| formula | space group | theory | result |
|---|---|---|---|
| BaYAlS4 | P21/m | r2SCAN+rVV10 | shortest Al–S bond length 2.20 Å; shortest Y–S bond length 2.73 Å; shortest Ba–S bond length 3.00 Å |
| NaAg2Bi3Se6 | C2/m | r2SCAN+rVV10 | shortest Ag–Se bond length 2.85 Å; shortest Bi–Se bond length 2.90 Å; shortest Na–Se bond length 2.93 Å |
| Sc5ZrIn6 | Immm | r2SCAN | shortest Sc–In bond length 3.13 Å; shortest Zr–In bond length 3.15 Å |
| Co2TaTe6 | C2/m | r2SCAN+rVV10 | shortest Co–Te bond length 2.55 Å; shortest Ta–Te bond length 2.76 Å |